First-principles data

PET-OMat-S+D3(BJ) (machine-learned potential) predicts that triclinic Hg2SbI2 [P-1, #2] has a unit cell volume (Z = 2) of 347.6 Å³.
r²SCAN+rVV10 gives Nd5Zn4Cl2 [I4/mmm] a conventional cell volume of 525.6 Å³ and a number of atoms in the cell of 22.
r²SCAN+rVV10 predicts that orthorhombic BaY2S4 [Cmcm, #63] has a unit cell volume (Z = 4) of 717.9 Å³.
DFT-PBEsol predicts that monoclinic Sn2Cd4Se3Te3 [Cm, #8] has a unit cell volume of 622.6 Å³, a number of formula units Z of 2 and a volume per atom of 25.94 Å³.
GFN1-xTB (tight binding) gives monoclinic Co3NiSi8 [C2/m, #12] a unit-cell volume (24 atoms) of 333.4 Å³.
r²SCAN+rVV10 predicts that rhombohedral FrRbI2 [R-3m, #166] has a unit cell volume (hexagonal axes) of 647.3 Å³ and a number of atoms in the cell of 12.
DFT (r2SCAN) predicts that orthorhombic K2NaScP2 [Ibam, #72] has a cell volume V of 661.4 Å³ and a number of atoms in the cell of 24.
DFT (r2SCAN) predicts that tetragonal TiRhIrSn [I-4m2, #119] has a unit cell volume of 125.0 Å³, a number of atoms in the cell of 8 and a volume per atom of 15.62 Å³.
optB88-vdW gives cubic Pt3Al [Pm-3m, #221] a unit-cell volume of 60.54 Å³, a number of formula units Z of 1 and a volume per atom of 15.14 Å³.
DFT (r2SCAN) predicts that orthorhombic KFeUS3 [Cmcm, #63] has a unit cell volume of 578.6 Å³ and a number of formula units Z of 4.
DFT (r2SCAN) predicts that Al4InAs2Sb3 [Cm] has a unit cell volume (20 atoms) of 556.8 Å³.
DFT-PBE gives full-Heusler ScPd2Sn a cell volume V (16 atoms) of 286.2 Å³.